Calculated properties

cubic Zn₄B₆O₁₂Se (#217), T = 600 K / r²SCAN / isotopically pure κph: 9.2 W/(m·K) / isochoric volumetric heat capacity: 3.52 MJ/(m³ K) / heat-capacity-weighted anharmonic phonon linewidth as a percentage of frequency: 2.2 / cubic anharmonic force as a percentage of the harmonic force at classical thermal displacements: 17
2-MnP4 (P-1), O on P's site, site 2i at 0.3 0.65 0.42, in the growth that favours it most / r2SCAN with HSE06 band edges (remark: further charges may be stable) / formation energy (EF = Eg/2): 2.77 eV